Calculated properties

With DFT-r2SCAN, we obtain for monoclinic zinc monoarsenide (space group Cm) a unscreened plasma energy of free electrons of 1.71 eV, a least unscreened plasma energy over polarisations of 0.81 eV, a lowest plasmon of 15.34 eV, an interband onset of 0.56 eV and a sunlight absorbed by an opaque piece of 61 %.